{"compound": "K₂TlGdI₆", "space_group": "C2, #5", "system": "gadolinium-155 Mössbauer spectra", "method": "r2SCAN+rVV10", "gadolinium isomer shift δ_IS (rel. to source in SmPd₃ matrix) [mm/s]": 0.54, "Gd quadrupole coupling constant [mm/s]": 0.41, "EFG tensor eigenvalue V_zz for Gd [×10²¹ V/m²]": 0.94, "η of the EFG at Gd": 0.39}
{"compound": "AgTi2(PO4)3", "space_group": "R-3c", "system": "holes", "method": "r2SCAN + SOC", "thermopower at 900 K for a doping level of 1e+18 cm⁻³ [μV/K]": 805, "thermopower at 900 K for a doping level of 1e+19 cm⁻³ [μV/K]": 606, "thermopower at 900 K for a doping level of 1e+20 cm⁻³ [μV/K]": 408, "thermopower at 900 K for a doping level of 1e+21 cm⁻³ [μV/K]": 209}